Simulation summary

diindium pentatelluride in #87
functional: DFT-PBEsol
E_f: -0.20 eV/atom
measured: In2Te5 (phase not stated): formation enthalpy -191.7 kJ/mol

Ba2ZnNpO6 in #225
functional: r2SCAN+U
E_f: -2.93 eV/atom

Hf2Zr2S5Te3 in Pm
functional: r2SCAN+D3(BJ)
E_f: -1.54 eV/atom

Ti3Hg3B4 in #164
functional: DFT-r2SCAN
E_f: -0.66 eV/atom